With r2SCAN, we obtain for Ca2Cu2HfS5 [C2/m] an electric field gradient V_zz at Ca of 2.47 ×10²¹ V/m², an electric field gradient asymmetry η at the calcium nucleus of 0.21, a magnitude of the Ca quadrupole coupling constant of 2.43 MHz, a Ca NQR frequency ν_NQR (highest line) of 0.519 MHz, an electric field gradient V_zz at Cu of 2.18 ×10²¹ V/m² and an electric field gradient asymmetry η at the copper nucleus of 0.41.
With r2SCAN, we obtain for BaZnBe2O4 [P-62c] an electric field gradient V_zz at Ba of -17.3 ×10²¹ V/m², an electric field gradient asymmetry η at the barium nucleus of 0.00, a magnitude of the Ba quadrupole coupling constant of 98.6 MHz, a Ba NQR frequency ν_NQR (highest line) of 49.3 MHz, an electric field gradient V_zz at Zn of 21.9 ×10²¹ V/m² and an electric field gradient asymmetry η at the zinc nucleus of 0.00.
With r2SCAN, we obtain for HfN2U [R-3m] an electric field gradient V_zz at Hf of 0.81 ×10²¹ V/m², an electric field gradient asymmetry η at the hafnium nucleus of 0.00, a magnitude of the Hf quadrupole coupling constant of 66.4 MHz, a Hf NQR frequency ν_NQR (highest line) of 14.2 MHz, an electric field gradient V_zz at N of -0.09 ×10²¹ V/m² and an electric field gradient asymmetry η at the nitrogen nucleus of 0.00.
With r2SCAN, we obtain for GaPtRh3 [C2/c] an electric field gradient V_zz at Ga of -1.77 ×10²¹ V/m², an electric field gradient asymmetry η at the gallium nucleus of 0.76, a magnitude of the Ga quadrupole coupling constant of 7.32 MHz and a Ga NQR frequency ν_NQR (highest line) of 4.00 MHz.
With r²SCAN+U, we obtain for BaNpO5Rb2 [Immm] an electric field gradient V_zz at Rb of -8.78 ×10²¹ V/m², an electric field gradient asymmetry η at the rubidium nucleus of 0.02, a magnitude of the Rb quadrupole coupling constant of 28.4 MHz, a Rb NQR frequency ν_NQR (highest line) of 14.2 MHz, an electric field gradient V_zz at Ba of 16.0 ×10²¹ V/m² and an electric field gradient asymmetry η at the barium nucleus of 0.32.
With r2SCAN, we obtain for Ta4Pd2N [Fd-3m] an electric field gradient V_zz at N of 0.62 ×10²¹ V/m², an electric field gradient asymmetry η at the nitrogen nucleus of 0.00, a magnitude of the N quadrupole coupling constant of 0.306 MHz and a N NQR frequency ν_NQR (highest line) of 0.229 MHz.
Calculations on BaCl8PbSr2 [Pmmm] with r²SCAN+rVV10 yield an electric field gradient V_zz at Ba of -0.69 ×10²¹ V/m², an electric field gradient asymmetry η at the barium nucleus of 0.97, a magnitude of the Ba quadrupole coupling constant of 3.93 MHz, a Ba NQR frequency ν_NQR (highest line) of 2.25 MHz, an electric field gradient V_zz at Sr of -0.26 ×10²¹ V/m² and an electric field gradient asymmetry η at the strontium nucleus of 0.96.
With r²SCAN+rVV10, we obtain for C21H16ClNO [P-1] an electric field gradient V_zz at O of -15.6 ×10²¹ V/m², an electric field gradient asymmetry η at the oxygen nucleus of 0.14, a magnitude of the O quadrupole coupling constant of 9.66 MHz, an O NQR frequency ν_NQR (highest line) of 2.89 MHz, an electric field gradient V_zz at N of -6.69 ×10²¹ V/m² and an electric field gradient asymmetry η at the nitrogen nucleus of 0.57.
With r²SCAN+U+rVV10, we obtain for BrFeI [P-1] an electric field gradient V_zz at Br of -18.1 ×10²¹ V/m², an electric field gradient asymmetry η at the bromine nucleus of 0.93, a magnitude of the Br quadrupole coupling constant of 135 MHz and a Br NQR frequency ν_NQR (highest line) of 76.8 MHz.
Calculations on Cm2O2Se [P-3m1] with r2SCAN yield an electric field gradient V_zz at O of -1.49 ×10²¹ V/m², an electric field gradient asymmetry η at the oxygen nucleus of 0.02, a magnitude of the O quadrupole coupling constant of 0.923 MHz, an O NQR frequency ν_NQR (highest line) of 0.277 MHz, an electric field gradient V_zz at Se of 5.44 ×10²¹ V/m² and an electric field gradient asymmetry η at the selenium nucleus of 0.01.
With r²SCAN+rVV10, we obtain for C10H24Br3HgN [P-1] an electric field gradient V_zz at N of -0.165 ×10²¹ V/m², an electric field gradient asymmetry η at the nitrogen nucleus of 0.66, a magnitude of the N quadrupole coupling constant of 0.082 MHz and a N NQR frequency ν_NQR (highest line) of 0.074 MHz.
Calculations on EuTl2Y [P4/mmm] with r2SCAN yield an electric field gradient V_zz at Tl of 2.23 ×10²¹ V/m² and an electric field gradient asymmetry η at the thallium nucleus of 0.00.
With r²SCAN+rVV10, we obtain for CrS8V3 [P-6m2] an electric field gradient V_zz at Cr of -5.48 ×10²¹ V/m², an electric field gradient asymmetry η at the chromium nucleus of 0.00, a magnitude of the Cr quadrupole coupling constant of 19.9 MHz and a Cr NQR frequency ν_NQR (highest line) of 9.94 MHz.
Calculations on Au6MgY5 [Immm] with r2SCAN yield an electric field gradient V_zz at Mg of 0.06 ×10²¹ V/m², an electric field gradient asymmetry η at the magnesium nucleus of 0.38, a magnitude of the Mg quadrupole coupling constant of 0.265 MHz and a Mg NQR frequency ν_NQR (highest line) of 0.077 MHz.
Calculations on Cl19LiNb6 [Pmma] with r²SCAN+rVV10 yield an electric field gradient V_zz at Li of 0.057 ×10²¹ V/m², an electric field gradient asymmetry η at the lithium nucleus of 0.39, a magnitude of the Li quadrupole coupling constant of 0.055 MHz and a Li NQR frequency ν_NQR (highest line) of 0.028 MHz.
With r²SCAN+rVV10, we obtain for PaSe6Tl2Y2 [C2/m] an electric field gradient V_zz at Tl of -6.03 ×10²¹ V/m², an electric field gradient asymmetry η at the thallium nucleus of 0.08, an electric field gradient V_zz at Y of 1.33 ×10²¹ V/m² and an electric field gradient asymmetry η at the yttrium nucleus of 0.30.
With r²SCAN+rVV10, we obtain for C11H8Cl3HgN3O [P-1] an electric field gradient V_zz at O of -15.4 ×10²¹ V/m², a magnitude of the O quadrupole coupling constant of 9.51 MHz and an O NQR frequency ν_NQR (highest line) of 2.84 MHz.
Calculations on Pd8RhV2 [C2/m] with r2SCAN yield an electric field gradient V_zz at V of -1.07 ×10²¹ V/m², an electric field gradient asymmetry η at the vanadium nucleus of 0.41, a magnitude of the V quadrupole coupling constant of 1.34 MHz, a V NQR frequency ν_NQR (highest line) of 0.282 MHz, an electric field gradient V_zz at Rh of 2.38 ×10²¹ V/m² and an electric field gradient asymmetry η at the rhodium nucleus of 0.53.
Calculations on Co2CuNi [P4mm] with r2SCAN yield an electric field gradient V_zz at Ni of -0.77 ×10²¹ V/m², an electric field gradient asymmetry η at the nickel nucleus of 0.00, a magnitude of the Ni quadrupole coupling constant of 3.03 MHz, a Ni NQR frequency ν_NQR (highest line) of 1.52 MHz, an electric field gradient V_zz at Cu of 0.04 ×10²¹ V/m² and an electric field gradient asymmetry η at the copper nucleus of 0.00.
With r²SCAN+rVV10, we obtain for Br2Rh2SSe [Cm] an electric field gradient V_zz at Se of -10.0 ×10²¹ V/m², an electric field gradient asymmetry η at the selenium nucleus of 0.66, an electric field gradient V_zz at S of -6.52 ×10²¹ V/m², an electric field gradient asymmetry η at the sulfur nucleus of 0.47, a magnitude of the S quadrupole coupling constant of 10.9 MHz and a S NQR frequency ν_NQR (highest line) of 5.67 MHz.
Calculations on SrCaB12 [P4/mmm] with r2SCAN yield an electric field gradient V_zz at Sr of 0.05 ×10²¹ V/m², an electric field gradient asymmetry η at the strontium nucleus of 0.00, a magnitude of the Sr quadrupole coupling constant of 0.392 MHz, a Sr NQR frequency ν_NQR (highest line) of 0.065 MHz and an electric field gradient V_zz at Ca of -0.03 ×10²¹ V/m².
With r2SCAN, we obtain for CoPdSe4 [P2_1/c] an electric field gradient V_zz at Co of -1.29 ×10²¹ V/m², an electric field gradient asymmetry η at the cobalt nucleus of 0.91, a magnitude of the Co quadrupole coupling constant of 13.1 MHz and a Co NQR frequency ν_NQR (highest line) of 2.56 MHz.
With r²SCAN+rVV10, we obtain for Cr2Rb2Se6Sn [C2/m] an electric field gradient V_zz at Rb of -6.79 ×10²¹ V/m², an electric field gradient asymmetry η at the rubidium nucleus of 0.16, a magnitude of the Rb quadrupole coupling constant of 21.9 MHz, a Rb NQR frequency ν_NQR (highest line) of 11.0 MHz, an electric field gradient V_zz at Cr of 0.35 ×10²¹ V/m² and an electric field gradient asymmetry η at the chromium nucleus of 0.88.
Calculations on AgCuIrMg3Y3 [P-6] with r2SCAN yield an electric field gradient V_zz at Y of 4.57 ×10²¹ V/m², an electric field gradient asymmetry η at the yttrium nucleus of 0.57, an electric field gradient V_zz at Mg of -0.66 ×10²¹ V/m², an electric field gradient asymmetry η at the magnesium nucleus of 0.36, a magnitude of the Mg quadrupole coupling constant of 3.16 MHz and a Mg NQR frequency ν_NQR (highest line) of 0.925 MHz.
Calculations on MnCN2 [R-3m] with r2SCAN yield an electric field gradient V_zz at N of 1.54 ×10²¹ V/m², an electric field gradient asymmetry η at the nitrogen nucleus of 0.00, a magnitude of the N quadrupole coupling constant of 0.761 MHz and a N NQR frequency ν_NQR (highest line) of 0.571 MHz.
With r²SCAN+rVV10, we obtain for Ag3InSb4Sr2 [P-4m2] an electric field gradient V_zz at Sr of 0.77 ×10²¹ V/m², an electric field gradient asymmetry η at the strontium nucleus of 0.15, a magnitude of the Sr quadrupole coupling constant of 5.71 MHz, a Sr NQR frequency ν_NQR (highest line) of 0.950 MHz, an electric field gradient V_zz at In of -7.24 ×10²¹ V/m² and an electric field gradient asymmetry η at the indium nucleus of 0.00.
Calculations on MgPd9Sc2 [P4/mmm] with r2SCAN yield an electric field gradient V_zz at Sc of -0.08 ×10²¹ V/m², an electric field gradient asymmetry η at the scandium nucleus of 0.00, a magnitude of the Sc quadrupole coupling constant of 0.446 MHz, a Sc NQR frequency ν_NQR (highest line) of 0.096 MHz, an electric field gradient V_zz at Mg of 0.12 ×10²¹ V/m² and an electric field gradient asymmetry η at the magnesium nucleus of 0.00.
With r²SCAN+rVV10, we obtain for BaAgInBi2 [I-4m2] an electric field gradient V_zz at In of -1.07 ×10²¹ V/m², an electric field gradient asymmetry η at the indium nucleus of 0.00, a magnitude of the In quadrupole coupling constant of 19.9 MHz, an In NQR frequency ν_NQR (highest line) of 3.32 MHz, an electric field gradient V_zz at Bi of -41.6 ×10²¹ V/m² and an electric field gradient asymmetry η at the bismuth nucleus of 0.96.
With r2SCAN, we obtain for La2Rh2Sb [P4/mbm] an electric field gradient V_zz at La of -8.01 ×10²¹ V/m², an electric field gradient asymmetry η at the lanthanum nucleus of 0.74, a magnitude of the La quadrupole coupling constant of 39.9 MHz, a La NQR frequency ν_NQR (highest line) of 8.05 MHz, an electric field gradient V_zz at Rh of 12.6 ×10²¹ V/m² and an electric field gradient asymmetry η at the rhodium nucleus of 0.43.
Calculations on CdCePt [P-62m] with r2SCAN yield an electric field gradient V_zz at Cd of 3.65 ×10²¹ V/m² and an electric field gradient asymmetry η at the cadmium nucleus of 0.62.
With r2SCAN, we obtain for C2Hf4N [C2/m] an electric field gradient V_zz at C of 0.27 ×10²¹ V/m², an electric field gradient asymmetry η at the carbon nucleus of 0.91, an electric field gradient V_zz at N of -1.80 ×10²¹ V/m², an electric field gradient asymmetry η at the nitrogen nucleus of 0.08, a magnitude of the N quadrupole coupling constant of 0.891 MHz and a N NQR frequency ν_NQR (highest line) of 0.686 MHz.
Calculations on In3LaPd2 [P6/mmm] with r2SCAN yield an electric field gradient V_zz at La of 8.32 ×10²¹ V/m², an electric field gradient asymmetry η at the lanthanum nucleus of 0.00, a magnitude of the La quadrupole coupling constant of 41.4 MHz, a La NQR frequency ν_NQR (highest line) of 8.88 MHz, an electric field gradient V_zz at Pd of -1.09 ×10²¹ V/m² and an electric field gradient asymmetry η at the palladium nucleus of 0.00.